crystal & symmetry & method & result \\
\hline
MgRh$_2$Al & No. 225 & DFT-PBE & conventional cell volume 226.4 Å³; number of formula units Z 4 \\
YGa$_3$ & No. 194 & DFT (r2SCAN) & unit cell volume 153.7 Å³; number of atoms in the cell 8; volume per atom 19.21 Å³ \\
CaMgCd$_2$O$_4$ & No. 65 & hybrid DFT (HSE06) & unit cell volume (16 atoms) 197.0 Å³; volume per atom 12.31 Å³ \\
Ti2PbC & P63/mmc & r2SCAN+rVV10 & volume of the conventional unit cell 123.3 Å³; number of formula units Z 2 \\
CdMnTe$_2$ & No. 47 & PW91 & volume of the unit cell (Z = 1) 107.8 Å³ \\
Zn$_2$GeSe$_3$ & No. 156 & rev-vdW-DF2 & cell volume V 154.2 Å³; number of formula units Z 1 \\
MgBeGe$_2$P$_4$ & No. 5 & DFT-PBEsol & cell volume (16 atoms) 312.6 Å³ \\
CaCuSb & No. 216 & r2SCAN-L & conventional cell volume 276.2 Å³; number of formula units Z 4; volume per atom 23.02 Å³ \\
GaNbO$_3$ & No. 227 & DFT (r2SCAN) & unit-cell volume 1150 Å³; number of atoms in the cell 80; volume per atom 14.38 Å³ \\
CaPdTeO$_6$ & No. 149 & HISS & cell volume 114.1 Å³; number of atoms in the cell 9 \\
Ca$_2$ZnAl & No. 63 & PET-OMAD-S (machine-learned potential) & volume of the conventional unit cell 386.2 Å³; number of atoms in the cell 16 \\
Hf$_2$Cr$_4$Al$_3$C$_3$ & No. 15 & DFT (r2SCAN) & unit-cell volume (Z = 4) 601.9 Å³ \\